Compound, Space group, Case, Theory, Result
LiZnP3O9, P212121, -, DFT-r2SCAN, energy above hull (E_hull) 0.0 meV atom⁻¹; atomisation energy per atom 5.08 eV per atom; mass per unit volume 3.34 g/cm^3
F4Pu2Se, R-3m, -, r2SCAN+U, "6d orbital population per Pu atom (occupied states) 1.2; plutonium 6d band centre (filled states only, valence band top at zero) -5.09 eV; 5f orbital population per Pu atom (occupied states) 5.2; plutonium 5f band centre (filled states only, valence band top at zero) -0.97 eV; 4p orbital population per Se atom (occupied states) 4.6; selenium 4p band centre (filled states only, valence band top at zero) -1.77 eV"
GeRu2Ta, I4/mmm, -, DFT-r2SCAN, reflectivity (450 nm) 53 %; reflectivity (550 nm) 50 %; reflectivity (633 nm) 47 %; reflectivity (650 nm) 47 %
IrPtZr2, Amm2, -, DFT-r2SCAN, CIE 1976 lightness 77; a* 0.00; CIE 1976 b* coordinate 1; C* 1
Ir2Mo(001) surface, Cmcm, -, DFT-r2SCAN, specific surface energy 2.77 J m-2
NbSe5W, P21/m, +0.8% biaxial strain parallel to (100), r2SCAN+rVV10, longest W–neighbour distance in the first coordination sphere 2.815 angstrom; (100) out-of-plane strain -0.778 %
Y6GaAl2, Immm, -, DFT-r2SCAN, mean atoms-in-molecules (AIM) charge on Y 1.08 e; mean atoms-in-molecules (AIM) charge on Ga -2.42 e; mean atoms-in-molecules (AIM) charge on Al -2.04 e
ZnIn2Se2S2, P1, Al on Zn's site, r2SCAN+rVV10 with HSE06 band edges, (+/0) CTL above the VBM 2.15 eV; (+/0) CTL below the CBM 0.03 eV